DFT results

r2SCAN gives B2Cr3Re in Fdd2 a unit cell volume (48 atoms) of 478.6 Å³.

PET-OMAD-S (machine-learned potential) gives AuSnZr6 in Pm-3 a volume of the unit cell (8 atoms) of 166.4 Å³ and a volume per atom of 20.80 Å³.